DFT results

formula	space group	theory	states at the Fermi level per eV per atom of its element (Zr 4d)	states at the Fermi level per eV per atom of its element (Ti 3d)	states at the Fermi level per eV per atom of its element (Ga 4s)	states at the Fermi level per eV per atom of its element (Ga 4p)	states at the Fermi level per eV per atom of its element (N 2p)
monoclinic Ga$_{3}$N$_{3}$Ti$_{4}$Zr$_{2}$	C2/c	r2SCAN meta-GGA	0.44	0.70	0.021	0.11	0.048